Simulation summary

1. tetragonal Ti4Cr2InSn (space group P-4m2), (100) facet: r²SCAN surface energy σ 1.66 J m-2